Computed values

r2SCAN+rVV10 run on Sr2BiAlSe5 [Cmc21] finished: Cv (T = 50 K) = 95.4 J/(mol K), Cv (T = 100 K) = 163.8 J/(mol K), Cv (T = 200 K) = 203.4 J/(mol K), Cv (T = 298 K) = 214.2 J/(mol K), Cv (T = 600 K) = 221.4 J/(mol K), Cv (T = 1000 K) = 223.2 J/(mol K)
DFT (r2SCAN) run on Ba2CaUO6 [P21/c] finished: Cv (T = 50 K) = 56 J/(mol K), Cv (T = 100 K) = 116 J/(mol K), Cv (T = 200 K) = 183 J/(mol K), Cv (T = 298 K) = 212 J/(mol K), Cv (T = 600 K) = 238 J/(mol K), Cv (T = 1000 K) = 245 J/(mol K)
r2SCAN+rVV10 run on SiSeS [Ima2] finished: Cv (T = 50 K) = 21.0 J/(mol K), Cv (T = 100 K) = 36.0 J/(mol K), Cv (T = 200 K) = 54.6 J/(mol K), Cv (T = 298 K) = 63.3 J/(mol K), Cv (T = 600 K) = 71.4 J/(mol K), Cv (T = 1000 K) = 73.5 J/(mol K)
DFT (r2SCAN) run on CrB-type CaSi [Cmcm] finished: Cv (T = 50 K) = 7.8 J/(mol K), Cv (T = 100 K) = 25.8 J/(mol K), Cv (T = 200 K) = 41.0 J/(mol K), Cv (T = 298 K) = 45.6 J/(mol K), Cv (T = 600 K) = 48.8 J/(mol K), Cv (T = 1000 K) = 49.4 J/(mol K); vs measured: heat capacity 46.42 J/(mol K) (orthorhombic, 298.15 K)